Simulation summary

When La2Co15Ni2 (R-3m) is calculated with r2SCAN, the unit-cell volume (hexagonal axes, 57 atoms) is 751.8 Å³.
We ran HSE06 on monoclinic Y₂CaS₃O (Cm, no. 8) and found that its unit-cell volume is 319.9 Å³, its number of formula units Z is 2 and its volume per atom is 22.85 Å³.
We ran r2SCAN+rVV10 on Tl3Tb2BiSe6 (C2/m) and found that its unit-cell volume (Z = 2) is 695.3 Å³.
We ran PET-OMat-S (machine-learned potential) on 2H-Au and found that its unit-cell volume (2 atoms) is 35.95 Å³.
We ran LDA on tetragonal Mg₂SeTe (I4̄2d, no. 122) and found that its unit-cell volume is 468.5 Å³ and its number of atoms in the cell is 16.
We ran r2SCAN on tetragonal BiClF₂ (P4/mmm, no. 123) and found that its unit-cell volume (Z = 1) is 110.5 Å³.
When trigonal Sn₂CuPd (P3̄m1, no. 164) is calculated with r2SCAN, the unit-cell volume is 77.28 Å³ and the number of atoms in the cell is 4.
We ran HSE06 on monoclinic AgTe₂S (Cm, no. 8) and found that its unit-cell volume is 214.8 Å³ and its number of formula units Z is 2.